AcCuOS (P4/nmm); PBEsol; unit-cell volume (8 atoms): 139.6 Å³; volume per atom: 17.46 Å³
NiS₂O₇ (P2₁); PBE; unit cell volume: 270.4 Å³; number of formula units Z: 2
LaBiGeO₆ (P312); r2SCAN+rVV10; conventional cell volume: 124.3 Å³; number of formula units Z: 1
NbWAl6 (P4/mmm); PBEsol; unit cell volume: 122.1 Å³; number of atoms in the cell: 8
CsLiInBi (R3m); PET-OMAD-S (machine-learned potential); unit-cell volume (hexagonal axes, Z = 3): 429.0 Å³; volume per atom: 35.75 Å³
PaPtSi (P6̄m2); r2SCAN; unit cell volume: 58.44 Å³; number of atoms in the cell: 3
Li₂FeCrF₇ (Imm2); PBE+U; unit cell volume (44 atoms): 561.0 Å³
PbSi₃C₄ (P3m1); PBEsol; conventional cell volume: 96.88 Å³; number of formula units Z: 1
LiGaP₄O₁₂ (Pbcn); r2SCAN+rVV10; volume of the conventional unit cell (72 atoms): 917.3 Å³; volume per atom: 12.74 Å³
Cu₂Sn (P4/nmm); PET-OMat-S (machine-learned potential); cell volume V: 96.95 Å³; number of atoms in the cell: 6
ZrCd (P4mm); r2SCAN; unit cell volume: 130.6 Å³; number of formula units Z: 3
CdZnSe₂ (R3m); PET-MAD-S 1.6 (machine-learned potential); volume of the conventional unit cell (hexagonal axes): 308.3 Å³; number of atoms in the cell: 12
VMnGa (I4mm); HSE06; unit-cell volume: 74.60 Å³; number of formula units Z: 2; volume per atom: 12.43 Å³
Ga2Te5 (Cmc21); SevenNet-l3i5+D3(BJ) (machine-learned potential); unit-cell volume (28 atoms): 879.5 Å³
CsTlCaBrI₃ (Imm2); HSE06; unit cell volume (Z = 2): 650.6 Å³
Ta₄Pd (Fmmm); r2SCAN; volume of the unit cell: 346.5 Å³; number of atoms in the cell: 20
Ni₃Al₂O₈ (C2/m); r2SCAN; unit cell volume (Z = 2): 237.6 Å³
HfCu₄Al (F4̄3m); PBEsol; cell volume: 322.2 Å³; number of atoms in the cell: 24
Au (Im-3m); LDA; volume of the unit cell: 33.45 Å³; number of atoms in the cell: 2; volume per atom: 16.73 Å³
SrTl (Pm3̄m); LDA; cell volume V: 61.43 Å³; number of atoms in the cell: 2; volume per atom: 30.72 Å³
ThCr2Si2-type BaZn₂As₂; AM05; volume of the unit cell: 223.3 Å³; number of formula units Z: 2
Cd₂P₂O₇ (C2/m); r2SCAN+U; unit-cell volume (22 atoms): 274.6 Å³
RuFeP₄ (P2/m); r2SCAN; unit-cell volume (Z = 1): 81.76 Å³
Pb₆S₅Se (P3̄m1); PBE; unit cell volume (Z = 1): 331.0 Å³; volume per atom: 27.58 Å³